{"formula": "Mn₂SiSe₄ olivine", "xc": "DFT (r2SCAN)", "K0 [GPa]": 52}
{"formula": "LiAlW2Si3N8", "sg": "P21/m", "xc": "DFT (r2SCAN)", "K0 [GPa]": 123}